I4 In2 Sn1 [C2/m] / WC / cell volume V (14 atoms): 597.1 Å³